Calculated properties

With r2SCAN+rVV10, we obtain for amorphous Hf0.55Ti0.3Y0.15Ox (remark: a learned potential made the glass) an electronic dielectric constant of 4.61 and a static dielectric constant of 22.6.

With r2SCAN+rVV10, we obtain for amorphous Ti60Ta21Nb19 oxide (remark: a learned potential made the glass) an electronic dielectric constant of 5.14 and a static dielectric constant of 27.4.

With r2SCAN+rVV10, we obtain for amorphous Si64B36 oxide (remark: a learned potential made the glass) an electronic dielectric constant of 2.11 and a static dielectric constant of 3.59.

Calculations on amorphous Zn68W20Ge12 oxide with r2SCAN+rVV10 (remark: a learned potential made the glass) yield an electronic dielectric constant of 3.88 and a static dielectric constant of 13.9.

Calculations on a-Te₀.₅₂Si₀.₄₈ with r2SCAN+rVV10 (remark: a learned potential made the glass) yield an electronic dielectric constant of 9.56 and a static dielectric constant of 12.1.

With r2SCAN+rVV10, we obtain for a-Ta₀.₇₁Ti₀.₂₃Ba₀.₀₆O₂.₂₉ (remark: a learned potential made the glass) an electronic dielectric constant of 4.38 and a static dielectric constant of 19.7.

Calculations on amorphous Si68P20K12 oxide with r2SCAN+rVV10 (remark: a learned potential made the glass) yield an electronic dielectric constant of 2.20 and a static dielectric constant of 4.88.

With r2SCAN+rVV10, we obtain for amorphous In43Ge22Sn19Si16 oxide (remark: a learned potential made the glass) an electronic dielectric constant of 3.67 and a static dielectric constant of 12.1.

With r2SCAN+rVV10, we obtain for a-Si₀.₆₅Y₀.₂₇Al₀.₀₈O₁.₈₂ (remark: a learned potential made the glass) an electronic dielectric constant of 2.67 and a static dielectric constant of 7.20.

With r2SCAN+rVV10, we obtain for a-SnZnOx (Sn:Zn = 68:32) (remark: a learned potential made the glass) an electronic dielectric constant of 4.27 and a static dielectric constant of 13.8.

With r2SCAN+rVV10, we obtain for a-Al₀.₆₂La₀.₂₉Si₀.₀₉O₁.₅₅ (remark: a learned potential made the glass) an electronic dielectric constant of 3.19 and a static dielectric constant of 13.2.

With r2SCAN+rVV10, we obtain for amorphous silicon boron oxynitride (Si₀.₇₈B₀.₂₂O₀.₄₂N₀.₉₈) (remark: a learned potential made the glass) an electronic dielectric constant of 3.53 and a static dielectric constant of 7.02.

Calculations on amorphous Ge63Nb29Ti8 oxide with r2SCAN+rVV10 (remark: a learned potential made the glass; the cells have voids) yield an electronic dielectric constant of 3.20 and a static dielectric constant of 9.17.

Calculations on amorphous GeS2 with r2SCAN+rVV10 (remark: a learned potential made the glass) yield an electronic dielectric constant of 4.40 and a static dielectric constant of 6.39.

With r2SCAN+rVV10, we obtain for a-Zn₀.₆₄Ge₀.₃In₀.₀₆O₁.₃₃ (remark: a learned potential made the glass) an electronic dielectric constant of 3.84 and a static dielectric constant of 13.1.

With r2SCAN+rVV10, we obtain for amorphous Ta52Ti21Nb7Te20 oxide (remark: a learned potential made the glass) an electronic dielectric constant of 4.66 and a static dielectric constant of 24.0.

Calculations on a-Si₀.₅₁Al₀.₂₇Ca₀.₂₂O₁.₆₅ with r2SCAN+rVV10 (remark: a learned potential made the glass) yield an electronic dielectric constant of 2.53 and a static dielectric constant of 6.90.

With r2SCAN+rVV10, we obtain for a-Zn₀.₃₃Sn₀.₂₆In₀.₂₁Ga₀.₂O₁.₄₇ (remark: a learned potential made the glass) an electronic dielectric constant of 4.14 and a static dielectric constant of 14.1.

Calculations on a-InZnSnOx (In:Zn:Sn = 42:33:25) with r2SCAN+rVV10 (remark: a learned potential made the glass) yield an electronic dielectric constant of 4.42 and a static dielectric constant of 16.9.

Calculations on amorphous zirconium hafnium oxide (Zr₀.₉₂Hf₀.₀₈O₂) with r2SCAN+rVV10 (remark: a learned potential made the glass) yield an electronic dielectric constant of 4.71 and a static dielectric constant of 24.4.

Calculations on a-SiNH (atomic ratio Si:N:H = 54:12:34, density 2.168 g/cm³) with r2SCAN+rVV10 (remark: a learned potential made the glass) yield an electronic dielectric constant of 9.27 and a static dielectric constant of 11.7.

With r2SCAN+rVV10, we obtain for amorphous In57Hf24Zn12Ga7 oxide (remark: a learned potential made the glass) an electronic dielectric constant of 4.37 and a static dielectric constant of 18.9.

With r2SCAN+rVV10, we obtain for amorphous zirconium barium oxynitride (Zr₀.₅₃Ba₀.₄₇O₀.₉₃₁N₀.₃₉₉) (remark: a learned potential made the glass) an electronic dielectric constant of 4.62 and a static dielectric constant of 20.3.

Calculations on a-As₀.₃₉Se₀.₃₇Sb₀.₂₄ with r2SCAN+rVV10 (remark: a learned potential made the glass) yield an electronic dielectric constant of 13.9 and a static dielectric constant of 28.0.